DFT results

1. ScTi4N4 (space group #15): DFT (r2SCAN) density 4.94 g/cm3, energy relative to competing phases 24 meV/atom, cohesive energy 6.49 eV/atom, N(E_F) 0.42 per eV per atom
2. La7BiNi8O16(O2)8 (space group #1): r2SCAN+U density 5.83 g/cm3, energy relative to competing phases 182 meV/atom
3. Ag8Ta(BC4N4)7(CN)4 (space group #146): DFT (r2SCAN) density 2.14 g/cm3, energy relative to competing phases 626 meV/atom, cohesive energy 5.55 eV/atom
4. Ca2Mg3InZn4 (space group #21): DFT (r2SCAN) density 3.964 g/cm3, average nearest-neighbor distance 2.744 angstrom, lattice parameter a 6.108 angstrom, b 11.91 angstrom, length of lattice vector c 6.095 angstrom, average distance from Mg to its 8 nearest neighbors 2.917 angstrom